rock-salt NaCl in Fm-3m; PBE+D3(BJ); unit cell volume (Z = 4): 176.5 Å³
TiVInC (titanium vanadium indium carbide) in P6_3mc; HSE06; unit cell volume: 111.6 Å³; number of formula units Z: 2
zinc oxide (ZnO); LDA; unit cell volume (Z = 2): 45.46 Å³; volume per atom: 11.37 Å³
BaTaP2 in R-3m; HSE06; unit cell volume (hexagonal axes): 265.1 Å³; number of atoms in the cell: 12